DFT results

* Hf3TiO8 (space group I-42m), holes: HSE06 + spin-orbit coupling Seebeck coefficient at 300 K (doping 1e+18 per cm³) 649 μV/K, Seebeck coefficient at 300 K (doping 1e+19 per cm³) 452 μV/K, Seebeck coefficient at 300 K (doping 1e+20 per cm³) 264 μV/K, Seebeck coefficient at 300 K (doping 1e+21 per cm³) 135 μV/K
* Ba4Bi3SbO12 (space group C2/m), p-type conduction: r²SCAN + spin-orbit coupling (remark: The undoped crystal's own electrons and holes change the coefficient by 10 μV/K or more up to 10¹⁸ per cm³ at 900 K, and the second set's often at heavier doping and lower temperature too. Those values hang on the gap, and on giving electrons and holes the same relaxation time. r2SCAN usually makes a gap too narrow. HSE06 gives these bands a gap of 1.33 eV) Seebeck coefficient at 300 K (doping 1e+18 per cm³) 625 μV/K, Seebeck coefficient at 300 K (doping 1e+19 per cm³) 427 μV/K, Seebeck coefficient at 300 K (doping 1e+20 per cm³) 232 μV/K, Seebeck coefficient at 300 K (doping 1e+21 per cm³) 67 μV/K
* AgGe2As3 (space group Cc), p-type conduction: r²SCAN + spin-orbit coupling (remark: The undoped crystal's own electrons and holes change the coefficient by 10 μV/K or more up to 10²⁰ per cm³ at 300 K, up to 10²⁰ at 600 K and up to 10²¹ at 900 K, and the second set's often at heavier doping and lower temperature too. Those values, of which some even have their sign reversed, hang on the overlap, and on giving electrons and holes the same relaxation time. r2SCAN can close a real gap. HSE06 gives these bands no gap) Seebeck coefficient at 300 K (doping 1e+18 per cm³) 17 μV/K, Seebeck coefficient at 300 K (doping 1e+19 per cm³) 18 μV/K, Seebeck coefficient at 300 K (doping 1e+20 per cm³) 24 μV/K, Seebeck coefficient at 300 K (doping 1e+21 per cm³) 20 μV/K
* barium phosphide BaP2 (space group P21/c), p-type conduction: HSE06 + spin-orbit coupling Seebeck coefficient at 300 K (doping 1e+18 per cm³) 568 μV/K, Seebeck coefficient at 300 K (doping 1e+19 per cm³) 374 μV/K, Seebeck coefficient at 300 K (doping 1e+20 per cm³) 202 μV/K, Seebeck coefficient at 300 K (doping 1e+21 per cm³) 81 μV/K
* Cu9SbAs2S12 (space group I-42m), p-type conduction: r²SCAN + spin-orbit coupling (remark: The undoped crystal's own electrons and holes change the coefficient by 10 μV/K or more up to 10²⁰ per cm³ at 300 K, up to 10²⁰ at 600 K and up to 10²¹ at 900 K, and the second set's often at heavier doping and lower temperature too. Those values hang on the overlap, and on giving electrons and holes the same relaxation time. r2SCAN can close a real gap. HSE06 gives these bands a gap of 0.62 eV) Seebeck coefficient at 300 K (doping 1e+18 per cm³) 36 μV/K, Seebeck coefficient at 300 K (doping 1e+19 per cm³) 43 μV/K, Seebeck coefficient at 300 K (doping 1e+20 per cm³) 86 μV/K, Seebeck coefficient at 300 K (doping 1e+21 per cm³) 51 μV/K
* CdGaSbS (space group R3m), electron transport: r²SCAN + spin-orbit coupling (remark: The undoped crystal's own electrons and holes change the coefficient by 10 μV/K or more up to 10¹⁸ per cm³ at 600 K and up to 10¹⁸ at 900 K, and the second set's often at heavier doping and lower temperature too. Those values hang on the gap, and on giving electrons and holes the same relaxation time. r2SCAN usually makes a gap too narrow. HSE06 gives these bands a gap of 0.68 eV) Seebeck coefficient at 300 K (doping 1e+18 per cm³) -225 μV/K, Seebeck coefficient at 300 K (doping 1e+19 per cm³) -86 μV/K, Seebeck coefficient at 300 K (doping 1e+20 per cm³) -28 μV/K
* AgCuCdGeSe4 (space group I-4), electron transport: r²SCAN + spin-orbit coupling (remark: The undoped crystal's own electrons and holes change the coefficient by 10 μV/K or more up to 10¹⁸ per cm³ at 600 K and up to 10¹⁹ at 900 K, and the second set's often at heavier doping and lower temperature too. Those values hang on the gap, and on giving electrons and holes the same relaxation time. r2SCAN usually makes a gap too narrow. HSE06 gives these bands a gap of 0.76 eV) Seebeck coefficient at 300 K (doping 1e+18 per cm³) -125 μV/K, Seebeck coefficient at 300 K (doping 1e+19 per cm³) -51 μV/K
* barium palladium fluoride BaPdF4 (space group I4/mcm), p-type conduction: r²SCAN + spin-orbit coupling (remark: The undoped crystal's own electrons and holes change the coefficient by 10 μV/K or more up to 10¹⁸ per cm³ at 900 K, and the second set's often at heavier doping and lower temperature too. Those values hang on the gap, and on giving electrons and holes the same relaxation time. r2SCAN usually makes a gap too narrow. HSE06 gives these bands a gap of 3.75 eV; The holes are so heavy that they may hop rather than move in bands, which the calculation assumes) Seebeck coefficient at 300 K (doping 1e+18 per cm³) 819 μV/K, Seebeck coefficient at 300 K (doping 1e+19 per cm³) 620 μV/K, Seebeck coefficient at 300 K (doping 1e+20 per cm³) 422 μV/K, Seebeck coefficient at 300 K (doping 1e+21 per cm³) 223 μV/K
* DySBr (space group Pmmn), holes: HSE06 Seebeck coefficient at 300 K (doping 1e+18 per cm³) 508 μV/K, Seebeck coefficient at 300 K (doping 1e+19 per cm³) 311 μV/K, Seebeck coefficient at 300 K (doping 1e+20 per cm³) 126 μV/K, Seebeck coefficient at 300 K (doping 1e+21 per cm³) 42 μV/K
* bismuth magnesium sulfide Bi2MgS4 (space group C2/m), electron transport: r²SCAN + spin-orbit coupling Seebeck coefficient at 300 K (doping 1e+18 per cm³) -562 μV/K, Seebeck coefficient at 300 K (doping 1e+19 per cm³) -364 μV/K, Seebeck coefficient at 300 K (doping 1e+20 per cm³) -168 μV/K, Seebeck coefficient at 300 K (doping 1e+21 per cm³) -10 μV/K
* calcium silver indium fluoride CaAgInF6 (space group P42nm), electron transport: HSE06 + spin-orbit coupling Seebeck coefficient at 300 K (doping 1e+18 per cm³) -418 μV/K, Seebeck coefficient at 300 K (doping 1e+19 per cm³) -226 μV/K, Seebeck coefficient at 300 K (doping 1e+20 per cm³) -75 μV/K
* bismuth niobium oxide Bi4Nb2O11 (space group P-1), electron transport: r²SCAN + spin-orbit coupling Seebeck coefficient at 300 K (doping 1e+18 per cm³) -627 μV/K, Seebeck coefficient at 300 K (doping 1e+19 per cm³) -429 μV/K, Seebeck coefficient at 300 K (doping 1e+20 per cm³) -234 μV/K, Seebeck coefficient at 300 K (doping 1e+21 per cm³) -54 μV/K
* ZnIn2SnO6 (space group R3), electrons: r²SCAN + spin-orbit coupling Seebeck coefficient at 300 K (doping 1e+18 per cm³) -293 μV/K, Seebeck coefficient at 300 K (doping 1e+19 per cm³) -120 μV/K, Seebeck coefficient at 300 K (doping 1e+20 per cm³) -31 μV/K
* lanthanum magnesium antimonide LaMg3Sb3 (space group R-3), electron transport: r²SCAN + spin-orbit coupling (remark: The undoped crystal's own electrons and holes change the coefficient by 10 μV/K or more up to 10¹⁸ per cm³ at 900 K, and the second set's often at heavier doping and lower temperature too. Those values hang on the gap, and on giving electrons and holes the same relaxation time. r2SCAN usually makes a gap too narrow. HSE06 gives these bands a gap of 0.97 eV) Seebeck coefficient at 300 K (doping 1e+18 per cm³) -619 μV/K, Seebeck coefficient at 300 K (doping 1e+19 per cm³) -421 μV/K, Seebeck coefficient at 300 K (doping 1e+20 per cm³) -227 μV/K, Seebeck coefficient at 300 K (doping 1e+21 per cm³) -54 μV/K
* lanthanum hafnium tantalum oxide LaHfTaO6 (space group P-31c), p-type conduction: HSE06 + spin-orbit coupling Seebeck coefficient at 300 K (doping 1e+18 per cm³) 700 μV/K, Seebeck coefficient at 300 K (doping 1e+19 per cm³) 502 μV/K, Seebeck coefficient at 300 K (doping 1e+20 per cm³) 305 μV/K, Seebeck coefficient at 300 K (doping 1e+21 per cm³) 120 μV/K
* tetragonal strontium magnesium tungstate, p-type conduction: HSE06 + spin-orbit coupling Seebeck coefficient at 300 K (doping 1e+18 per cm³) 737 μV/K, Seebeck coefficient at 300 K (doping 1e+19 per cm³) 538 μV/K, Seebeck coefficient at 300 K (doping 1e+20 per cm³) 340 μV/K, Seebeck coefficient at 300 K (doping 1e+21 per cm³) 149 μV/K
* CdZnTeSe (space group R3m), p-type conduction: HSE06 + spin-orbit coupling Seebeck coefficient at 300 K (doping 1e+18 per cm³) 375 μV/K, Seebeck coefficient at 300 K (doping 1e+19 per cm³) 193 μV/K, Seebeck coefficient at 300 K (doping 1e+20 per cm³) 84 μV/K, Seebeck coefficient at 300 K (doping 1e+21 per cm³) 28 μV/K
* LiScS2 (space group R-3m), holes: HSE06 + spin-orbit coupling Seebeck coefficient at 300 K (doping 1e+18 per cm³) 555 μV/K, Seebeck coefficient at 300 K (doping 1e+19 per cm³) 363 μV/K, Seebeck coefficient at 300 K (doping 1e+20 per cm³) 199 μV/K, Seebeck coefficient at 300 K (doping 1e+21 per cm³) 72 μV/K
* yttrium gallium fluoride YGaF6 (space group Fm-3m), electron transport: r²SCAN + spin-orbit coupling Seebeck coefficient at 300 K (doping 1e+18 per cm³) -430 μV/K, Seebeck coefficient at 300 K (doping 1e+19 per cm³) -237 μV/K, Seebeck coefficient at 300 K (doping 1e+20 per cm³) -82 μV/K
* zavaritskite (bismuth oxyfluoride) (space group P4/nmm), p-type conduction: HSE06 + spin-orbit coupling Seebeck coefficient at 300 K (doping 1e+18 per cm³) 700 μV/K, Seebeck coefficient at 300 K (doping 1e+19 per cm³) 501 μV/K, Seebeck coefficient at 300 K (doping 1e+20 per cm³) 303 μV/K, Seebeck coefficient at 300 K (doping 1e+21 per cm³) 115 μV/K
* lanthanum dititanate (La2Ti2O7) (space group Cmc21), p-type conduction: r²SCAN + spin-orbit coupling Seebeck coefficient at 300 K (doping 1e+18 per cm³) 715 μV/K, Seebeck coefficient at 300 K (doping 1e+19 per cm³) 517 μV/K, Seebeck coefficient at 300 K (doping 1e+20 per cm³) 318 μV/K, Seebeck coefficient at 300 K (doping 1e+21 per cm³) 122 μV/K
* magnesium scandium oxide MgSc2O4 (space group Fd-3m), p-type conduction: HSE06 + spin-orbit coupling Seebeck coefficient at 300 K (doping 1e+18 per cm³) 730 μV/K, Seebeck coefficient at 300 K (doping 1e+19 per cm³) 532 μV/K, Seebeck coefficient at 300 K (doping 1e+20 per cm³) 337 μV/K, Seebeck coefficient at 300 K (doping 1e+21 per cm³) 161 μV/K
* beta-potassium ditelluride, p-type conduction: HSE06 + spin-orbit coupling Seebeck coefficient at 300 K (doping 1e+18 per cm³) 436 μV/K, Seebeck coefficient at 300 K (doping 1e+19 per cm³) 244 μV/K, Seebeck coefficient at 300 K (doping 1e+20 per cm³) 90 μV/K
* indium tin oxide In2Sn2O7 (space group Fd-3m), electron transport: r²SCAN + spin-orbit coupling Seebeck coefficient at 300 K (doping 1e+18 per cm³) -280 μV/K, Seebeck coefficient at 300 K (doping 1e+19 per cm³) -111 μV/K, Seebeck coefficient at 300 K (doping 1e+20 per cm³) -29 μV/K